{"compound": "Ni1 Pt1 Si4 Zr2", "space_group": "Pm", "method": "DFT-PBEsol", "unit cell volume (Z = 1) [Å³]": 124.1}
{"compound": "Cu2 Ge1 Se3 Te1 Zn1", "space_group": "P1", "method": "DFT-r2SCAN", "cell volume V (8 atoms) [Å³]": 184.7}